Computed values

- RbSc3O5 (space group Pnma): r2SCAN shifted to the HSE06 gap static index of refraction (electronic only) 1.89, optical dielectric constant 3.56, RI at 589 nm 1.92, long-wavelength refractive-index anisotropy 0.082, Δn at 589 nm 0.088, Abbe number Vd 41
- amorphous Sb34Ge6Se60: r2SCAN+rVV10 (remark: a learned potential made the glass; this method failed its lab check; its conductivities tend to be low) harmonic (Allen-Feldman) thermal conductivity at 600 K 0.166 W/mK
- tetragonal ZnAuTa₂ (space group No. 123): HSE06 B0 182 GPa
- rhombohedral Al₂GaPd₄Mg (space group No. 166): r2SCAN B0 148 GPa
- orthorhombic TiZrAs (space group No. 62): r2SCAN atomic volume 18 Å³ per atom
- tetragonal ordered Hf₀.₅Ti₀.₅Rh (space group No. 123): r2SCAN 5d-projected local density of states at the Fermi level per eV per hafnium atom 1.22, 3d-projected local density of states at the Fermi level per eV per titanium atom 1.06, 4d-projected local density of states at the Fermi level per eV per rhodium atom 0.41
- triclinic Ga₅Al₃Si₄O₂₀ (space group No. 1): r2SCAN highest Γ-point phonon frequency of the simulation cell 1085 1/cm, mixing enthalpy with respect to Pnnm Al₂SiO₅ and Pnnm Ga₂SiO₅ 4.258 meV/atom
- non-crystalline Si₀.₆₇Al₀.₃₃O₁.₈₃₅: r2SCAN (remark: a learned potential made the glass) DC dielectric constant 4.54
- triclinic Sn₈CrZn₇Cu₁₆Se₂₄S₈ (space group No. 1): r2SCAN calculated density 5.39 g/cm3, E_hull (compound itself excluded from the hull) 35 meV/atom, cohesive energy (E_coh) 3.40 eV per atom
- monoclinic Ta₂ScLaO₈ (space group No. 5), (100)-plane biaxial strain: -1%: evGW0@PBEsol computed E_gap 6.0 eV
- IrVSe4 (space group Cm): HSE06 computed E_gap 0.6 eV
- KVO(AsO4) (space group Pna21): r2SCAN+U electron effective mass 5.30 mₑ
- MgO(100)/MgMoN₂(0001) heterointerface, lattice match 3: r2SCAN+rVV10 with HSE06 band edges valence band discontinuity ΔEv (positive if higher in the film) -4.67 eV, conduction band discontinuity ΔEc (positive if higher in the film) 0.742 eV
- monoclinic gadolinium pyrosilicate (space group No. 14): r2SCAN 11 component of the elastic stiffness tensor in Voigt notation 174 GPa, 12 component of the elastic stiffness tensor in Voigt notation 112 GPa, 13 component of the elastic stiffness tensor in Voigt notation 99.7 GPa, 22 component of the elastic stiffness tensor in Voigt notation 263 GPa, 23 component of the elastic stiffness tensor in Voigt notation 95.6 GPa, 33 component of the elastic stiffness tensor in Voigt notation 205 GPa
- α-AlF3 (space group R-3c): HSE06+BSE exciton binding energy (lowest direct state) 1.862 eV, lowest bright exciton energy 9.164 eV, refractive index n at 589 nm with electron-hole interaction 1.384; vs expt.: refractive index = 1.38 (average index)
- monoclinic Ga₂Sr₃P₄ (space group No. 15): r2SCAN atomic volume 25 Å³ per atom
- rhombohedral AlIn₂ScN₄ (space group No. 160), (0001)-plane biaxial strain: +2%: PET-MAD-S 1.6+D3(BJ) (machine-learned potential) atomic volume 11 Å³ per atom
- monoclinic VO₃(100) surface (space group No. 12), top layer VO₂, then O, from the bulk band edges: r2SCAN+rVV10 surface electron affinity χ 6.7 eV
- tetragonal CsC₂ (space group No. 139): WC ρλ perpendicular to the c-axis 1020 10⁻¹⁶ Ω m², ρλ figure of merit for c-axis transport 7.462 10⁻¹⁶ Ω m²
- orthorhombic AgTaZr₂ (space group No. 47): r2SCAN worst-axis resistivity scaling figure of merit ρ0 × λ 17.5 ×10⁻¹⁶ Ω m²
- rhombohedral WV₄C₄O (space group No. 166): PBEsol+DMFT largest long-lived d-shell local moment in the paramagnetic state 0.335 Bohr magnetons, instantaneous d-shell moment (maximum over sites) 1.811 Bohr magnetons, quasiparticle mass enhancement 1.273
- RaLa2CoS5 (space group I4/mcm): r2SCAN hull distance 0.0 meV/atom, cohesive energy (E_coh) 5.27 eV per atom, calculated density 5.44 g/cm3, DFT+SOC formation energy -2.065 eV per atom
- La2Ga2Ge3 (space group C2/m): r2SCAN enthalpy of formation -0.7 eV per atom
- SrCaMgSi2O7 (space group P21): r2SCAN powder d_eff 0.11 pm/V, maximum SHG coefficient d for parallel pump and harmonic polarizations 0.19 pm/V, Miller's ratio 0.022 pm/V